Computed values

We ran r2SCAN+rVV10 on amorphous Hf90La5Ta5 oxide (remark: a learned potential made the glass; this method failed its lab check; its conductivities tend to be low) and found that its κAF(300 K) is 0.825 W/(m K) and its thermal diffusivity α at 300 K is 0.333 mm²/s.
We ran r2SCAN+rVV10 on non-crystalline Zr₀.₃₅La₀.₁₃Te₀.₅₂O₁.₉₄ (remark: a learned potential made the glass; this method failed its lab check; its conductivities tend to be low) and found that its κAF(300 K) is 0.591 W/(m K) and its thermal diffusivity α at 300 K is 0.278 mm²/s.
We ran r2SCAN+rVV10 on amorphous Al66Ca20Si14 oxynitride with 17% N (remark: a learned potential made the glass; this method failed its lab check; its conductivities tend to be low) and found that its κAF(300 K) is 1.17 W/(m K) and its thermal diffusivity α at 300 K is 0.519 mm²/s.
We ran r2SCAN+rVV10 on non-crystalline Hf₀.₄₉Zr₀.₂₉Al₀.₂₂O₁.₈₉ (remark: a learned potential made the glass; this method failed its lab check; its conductivities tend to be low) and found that its κAF(300 K) is 0.875 W/(m K) and its thermal diffusivity α at 300 K is 0.344 mm²/s.
We ran r2SCAN+rVV10 on non-crystalline hafnium silicon aluminum oxynitride (Si/(Hf+Si+Al) = 0.19, Al/(Hf+Si+Al) = 0.07, N/(N+O) = 0.48) (remark: a learned potential made the glass; this method failed its lab check; its conductivities tend to be low) and found that its κAF(300 K) is 0.728 W/(m K) and its thermal diffusivity α at 300 K is 0.310 mm²/s.
We ran r2SCAN+rVV10 on non-crystalline In₀.₉Si₀.₁O₁.₅₅ (remark: a learned potential made the glass; this method failed its lab check; its conductivities tend to be low) and found that its κAF(300 K) is 0.742 W/(m K) and its thermal diffusivity α at 300 K is 0.306 mm²/s.
When non-crystalline Si₀.₄₄S₀.₃₄Ge₀.₂₂ is calculated with r2SCAN+rVV10 (remark: a learned potential made the glass; this method failed its lab check; its conductivities tend to be low), the κAF(300 K) is 0.343 W/(m K) and the thermal diffusivity α at 300 K is 0.220 mm²/s.